First-principles data

formula & space group & system & theory & remark & E_form (EF at midgap) [eV] \\
\hline
Cu₂SrGeS₄ & P3₂21, No. 154 & strontium-site lanthanum, growth conditions giving the lowest defect formation energy & r2SCAN with HSE06 band edges & - & 0.80 \\
MgZn3S4 & P-43m & Li on Zn's site, in the growth that favours it most & r2SCAN with HSE06 band edges & further charges may be stable & -0.01 \\
Na₂LuMoO₈P & Ibca, No. 73 & sodium-site holmium, growth conditions giving the lowest defect formation energy & r2SCAN with HSE06 band edges & further charges may be stable & -0.97 \\
Ga8As7P & F-43m & Ga vacancy, site 16e at 0.13 0.13 0.13, in the growth that favours it most & r2SCAN with HSE06 band edges & - & 2.33 \\
Cu₂AgPS₄ & Pmn2₁, No. 31 & sulfur vacancy, 4b site (0.22, 0.66, 0.63), under growth conditions most favorable to the defect & r2SCAN with HSE06 band edges & further charges may be stable & 1.12 \\
scheelite-type rubidium metaperiodate & - & lithium interstitial defect, chemical potentials set by the host's decomposition products & r2SCAN with HSE06 band edges & further charges may be stable & 0.25 \\
AgCuInGaTe4 & I-4 & Cu vacancy, in the growth that favours it most & r2SCAN+rVV10 with HSE06 band edges & - & -0.24 \\
Ga₃ZnON₃ & P1, No. 1 & nitrogen-site carbon, 1a site (0.49, 0.5, 0.19), in equilibrium with the host's decomposition products & r2SCAN with HSE06 band edges & - & 2.37 \\
Be₂TeSe & I-42d, No. 122 & hydrogen interstitial defect, growth conditions giving the lowest defect formation energy & r2SCAN with HSE06 band edges & - & 2.03 \\
RuPSe & P2₁/c, No. 14 & selenium-site sulfur, growth conditions giving the lowest defect formation energy & r2SCAN with HSE06 band edges & - & 0.26 \\
Mo₃MgS₄ & P-1, No. 2 & hydrogen interstitial defect, growth conditions giving the lowest defect formation energy & r2SCAN with HSE06 band edges & - & 1.52 \\
SnIn₂ZnP₄ & I-42m, No. 121 & hydrogen interstitial defect, growth conditions giving the lowest defect formation energy & r2SCAN with HSE06 band edges & - & 1.37 \\
AlAuSe₂ & Ibam, No. 72 & aluminum vacancy, growth conditions giving the lowest defect formation energy & r2SCAN+rVV10 with HSE06 band edges & - & 0.94 \\
A-lanthanum sesquioxide & - & oxygen-site chlorine, 1a site (0, 0, 0), most favorable growth conditions for the defect & r2SCAN with HSE06 band edges & further charges may be stable & -0.48 \\
10H-carborundum & P3m1, No. 156 & carbon-on-silicon antisite, Wyckoff position 1c at (2/3, 1/3, 0.9), chemical potential limit giving the lowest defect formation energy & r2SCAN with HSE06 band edges & - & 3.35 \\
HgAg₄Ge₂S₇ & Cc, No. 9 & mercury-site lanthanum, growth conditions giving the lowest defect formation energy & r2SCAN with HSE06 band edges & - & 0.88 \\
Cd₂Na₁₄O₉ & P-3, No. 147 & cadmium-site cobalt, growth conditions giving the lowest defect formation energy & r2SCAN with HSE06 band edges & - & -0.34 \\
InSc₃S₆ & R3, No. 146 & sulfur-site nitrogen, 9b site (0.0, 0.69, 0.6), under growth conditions most favorable to the defect & r2SCAN with HSE06 band edges & further charges may be stable & 2.02 \\
LiAg2PS4 & I-42m & N on S's site, in the growth that favours it most & r2SCAN with HSE06 band edges & further charges may be stable & 1.91 \\
CaCuSF & P4/nmm & F vacancy, in the growth that favours it most & r2SCAN with HSE06 band edges & - & 1.93 \\
ZnNaP & P4/nmm, No. 129 & zinc vacancy, growth conditions giving the lowest defect formation energy & r2SCAN with HSE06 band edges & - & 0.32 \\
PdSeO3 & C2/m & interstitial O, in equilibrium with the phases into which the crystal would decompose & r2SCAN+rVV10 with HSE06 band edges & further charges may be stable & 2.19 \\
ReBa₂LiN₄ & P2₁/m, No. 11 & barium-site potassium, Wyckoff position 2e (0.69, 0.25, 0.42), at the chemical potential limit most favorable to the defect & r2SCAN with HSE06 band edges & further charges may be stable & 0.82 \\
pyrochlore yttrium digermanate & - & yttrium self-interstitial, growth conditions giving the lowest defect formation energy & r2SCAN with HSE06 band edges & further charges may be stable & 6.18 \\
SnHg₂Rb₂Te₄ & C2/m, No. 12 & tellurium vacancy, Wyckoff position 4i (0.49, 0, 0.25), at the chemical potential limit that most favours the defect & r2SCAN+rVV10 with HSE06 band edges & further charges may be stable & 0.07 \\
AlCd₂AgO₄ & I-42m, No. 121 & silver-site strontium, chemical potentials set by the host's decomposition products & r2SCAN with HSE06 band edges & - & 0.01 \\
lanthanum zirconium oxide & C2/m, No. 12 & zirconium-site aluminum, growth conditions giving the lowest defect formation energy & r2SCAN with HSE06 band edges & further charges may be stable & 0.75 \\
Ga₄GeSb₂Te & I-42m, No. 121 & germanium-site boron, growth conditions giving the lowest defect formation energy & r2SCAN+rVV10 with HSE06 band edges & - & 0.88 \\
InCdPSe & R3m, No. 160 & cadmium-site dysprosium, growth conditions giving the lowest defect formation energy & r2SCAN+rVV10 with HSE06 band edges & - & 0.89 \\
AlHg₂AgS₄ & I-42m, No. 121 & aluminum vacancy, growth conditions giving the lowest defect formation energy & r2SCAN with HSE06 band edges & further charges may be stable & 1.72 \\
CaAg2SiSe4 & I222 & Se vacancy, in the growth that favours it most & r2SCAN+rVV10 with HSE06 band edges & further charges may be stable & 1.21 \\
chalcopyrite CuBS₂ & - & copper-site holmium, growth conditions giving the lowest defect formation energy & r2SCAN with HSE06 band edges & further charges may be stable & 4.96 \\